First-principles data

* tetragonal YHF2 [P4/mmm, tetragonal]: PBE unit cell volume (4 atoms) 80.45 Å³
* orthorhombic BaCdF4 [Cmc2_1, orthorhombic]: r2SCAN unit cell volume (Z = 4) 410.8 Å³
* Ta2Nb3P5 [C2/m]: SevenNet-l3i5 (machine-learned potential) unit cell volume 326.3 Å³, number of atoms in the cell 20
* ScInZnSe3 [P21/m]: PET-OMat-S (machine-learned potential) unit cell volume 317.3 Å³, number of formula units Z 2, volume per atom 26.45 Å³
* orthorhombic Cs3BiS4 [Pnma, orthorhombic]: r²SCAN+rVV10 unit cell volume 1172 Å³, number of atoms in the cell 32
* orthorhombic HfWTi2O8 [Imm2, orthorhombic]: SevenNet-l3i5 (machine-learned potential) unit cell volume (24 atoms) 279.8 Å³, volume per atom 11.66 Å³
* Li3SeO4F [P-43m]: PBEsol unit cell volume (9 atoms) 100.2 Å³, volume per atom 11.13 Å³
* Ca2RhAg [P4/mmm]: r2SCAN unit cell volume 87.80 Å³, number of atoms in the cell 4
* orthorhombic KH2SI [Pmma, orthorhombic]: r²SCAN+rVV10 unit cell volume (10 atoms) 294.2 Å³, volume per atom 29.42 Å³
* orthorhombic LuScS2F2 [Imma, orthorhombic]: r2SCAN unit cell volume 349.5 Å³, number of formula units Z 4, volume per atom 14.56 Å³
* MgGaAsO [Pca21]: r2SCAN unit cell volume 269.5 Å³, number of atoms in the cell 16
* cubic AgGaAl4S8 [F-43m, cubic]: r2SCAN unit cell volume (Z = 4) 1041 Å³